Calculated properties

At the r²SCAN level, Cu6OF11 in P1 shows a site moments (O) of 0.37 μB.
According to GGA-PBEsol, intermetallic NiCuAl2 in P4/mmm has a lowest optical phonon at the zone centre (negative if imaginary) of 91.20 cm⁻¹.
According to HSE, NaMoTeO6 in P-31c has a calculated least direct gap of 1.83 eV.
At the r2SCAN+DMFT at 600 K with a fixed double counting level, intermetallic TiMn2 in P63/mmc shows a magnetic ions' share of the states at the poorer edge of the gap by DMFT, taken as 0 if there is no gap or a wide band sets it of 0.00 %.
At the r2SCAN+U level, TaMoO4 (tantalum molybdenum oxide) in I41md shows a Curie temperature of 52 K, a mean field temperature of 89 K, a Curie Weiss temperature of 89 K, a magnon bandwidth of 101 meV, a spin wave stiffness of 79 meV Å² and an exchange stiffness of 0.45 pJ/m.
According to r2SCAN+rVV10, C2/c LaNbO4(010) on F-43m SiGe(110) has a work of separation of 0.805 J/m², a shortest distance across of 1.74 Å and an interface dipole of -1.65 eV.
According to r²SCAN, TiCo6P4 in P-6m2 has a calculated band gap of 0.00 eV.
According to DFT-LDA, intermetallic Pt2Al3 in I4/mmm has a density of states within about 0.2 eV of the Fermi level of 0.254 states/eV per atom.
According to r2SCAN+rVV10, Ba6RhN2Cl3 in C2/m has a formation energy of -1.53 eV per atom.
According to GGA-PBEsol, Co6VSi4 (cobalt vanadium silicide) in P-6m2 (fixed Co6ZrSi4 cell) has a calculated band gap of 0.00 eV.
According to r2SCAN+rVV10, Rb2CuScBr6 (rubidium copper scandium bromide) in Fm-3m has a field gradient Vzz (Rb) of 0.00 ×10²¹ V/m², a field gradient Vzz (Cu) of 0.00 ×10²¹ V/m², a field gradient Vzz (Sc) of 0.00 ×10²¹ V/m², a field gradient Vzz (Br) of 18.2 ×10²¹ V/m², a field gradient's asymmetry (Br) of 0.00 and a quadrupole coupling size (Br) of 136 MHz.
According to r2SCAN with HSE06 band edges, a F dopant on a Se site in Cu2ZnSiSe4 in Pmn21 (lattice site 2a (0 0.35 0.87), growth environment most favourable for its incorporation) has a formation energy with Fermi level in mid gap of 1.90 eV.
At the r²SCAN level, MgZr6Rh5 in Immm shows a field gradient Vzz (Mg) of -0.79 ×10²¹ V/m², a field gradient's asymmetry (Mg) of 0.43, a quadrupole coupling size (Mg) of 3.80 MHz and a highest NQR line (Mg) of 1.10 MHz.
According to r²SCAN, intermetallic Rh4PtAl5 in P4/mmm has a states at Fermi level with spin-orbit coupling of 0.38 per eV per atom and a cohesive energy with spin-orbit coupling of 5.52 eV/atom.
According to HSE, a P dopant on a N site in Sr4CaB3N6 in Im-3m (1/12 substitution) has a density of states within about 0.4 eV of the Fermi level of 0.210 states/eV per atom.
At the HSE level, Cs3KBi2O5 (cesium potassium bismuth oxide) in Cm shows a calculated least direct gap of 3.84 eV, a calculated band gap with spin-orbit coupling of 3.69 eV and a calculated least direct gap with spin-orbit coupling of 3.73 eV.